First-principles data

At the HSE level, Al₃CuCo₃Ir [P4mm, no. 99] shows a mean density of states in a window of roughly ±0.2 eV centred on EF of 0.137 states/eV per atom, a spin polarisation in the vicinity of the Fermi level of 37.08 % and a largest single-site spin moment (m_max) of 2.219 μB. According to r²SCAN, the (331) surface of MnNi7 [Fm-3m] has a surface energy σ of 2.4 J/m². At the r2SCAN shifted to the HSE06 gap level, PbC4NH5S2 [P-1] shows a refractive index at 589 nm in a direction 45° from the b axis of 2.11, a principal refractive index at 589 nm (19° from a) of 2.32 and an index of refraction at 589 nm almost perpendicular to the ab-plane of 2.49. According to r²SCAN, Cu₂Pd₃Sc₂ [C2/m, no. 12] has an interband ε2 at 3 eV of 15 and an interband ε2 at 5 eV of 8.5. According to PET-OMat-S (machine-learned potential), Sn₂PbRb₂Se₄ [C2/m, no. 12] has a B0 of 18 GPa. According to r²SCAN, Ru₄TaSc₃ [I4/mmm, no. 139] has a Sc 3d electron count per atom (filled states) of 1.8, an occupied Sc 3d band center relative to the Fermi level of -1.94 eV, a Ta 5d electron count per atom (filled states) of 3.7, an occupied Ta 5d band center relative to the Fermi level of -2.67 eV, a Ru 4d electron count per atom (filled states) of 7.5 and an occupied Ru 4d band center relative to the Fermi level of -2.02 eV. According to r2SCAN+rVV10, antarcticite (CaCl₂·6H₂O) has a Vzz(Ca) of 0.086 ×10²¹ V/m², an asymmetry parameter of the electric field gradient at Ca of 0.00, a Ca NQCC (absolute value) of 0.085 MHz, a highest Ca NQR frequency of 0.018 MHz, a Vzz(Cl) of -2.73 ×10²¹ V/m² and an asymmetry parameter of the electric field gradient at Cl of 0.00. According to PET-MAD-S 1.6 (machine-learned potential), Al₂In₃AsSb₄ [R3m, no. 160] has an atomic volume of 31 Å3/atom. According to PET-MAD-S 1.6 (machine-learned potential), Cu₂RhMo [P4/mmm, no. 123] has an E_form of 0.2 eV/atom. At the GGA-PBEsol level, Ni₃RuFeCa [P6/mmm, no. 191] (1 + 1 superlattice) shows a net magnetic moment μ of 0.7 μB per atom. According to r2SCAN+rVV10, Tl₂Po₅ [C2/m, no. 12] has a real part of the dielectric function at 633 nm of -0.59 and an ε″(633 nm) of 23. According to GGA-PBEsol, CdMg₃Te₄ [P4̄3m, no. 215] (-1.5% uniaxial strain along [111], other dimensions held) has an E_strained − E_unstrained of 1.510 meV atom⁻¹ and a stress along the uniaxial loading direction (positive for tension) of -0.913 GPa. According to r2SCAN+rVV10, CsNi6Ir3In8Sb2 [R-3m] has a density ρ of 9.09 g/cm3, a formation energy ΔEcp relative to the most competing phases of 88 meV atom⁻¹, a cohesive energy of 4.17 eV/atom and a DOS at EF of 0.62 per eV per atom. According to r2SCAN+U, the (110) Ta₂Sn₂Cu₃O₁₂ surface [Pn3̄, no. 201] (remark: may be polar) has a surface energy σ of 1.6 J/m². At the r²SCAN level, Pd₂Mg₅Sr [Immm, no. 71] shows an E_form of -0.4 eV/atom. According to r2SCAN+U+rVV10, NiS₂O₈ [C2/m, no. 12] has a 44 component of the elastic stiffness tensor in Voigt notation of 8.4 GPa, a 55 component of the elastic stiffness tensor in Voigt notation of 18.0 GPa, a 66 component of the elastic stiffness tensor in Voigt notation of 8.6 GPa, a 15 component of the elastic stiffness tensor in Voigt notation of -2.0 GPa, a 25 component of the elastic stiffness tensor in Voigt notation of -1.6 GPa and a 35 component of the elastic stiffness tensor in Voigt notation of -10.6 GPa.